First-principles data

* Ti2CrIr (space group P4/mmm): r2SCAN absorptive part ε_2 of the interband dielectric function averaged from 800 to 2500 nm 31
* MgPtGe (space group F-43m): PBEsol shear modulus G 28 GPa, Young modulus 78 GPa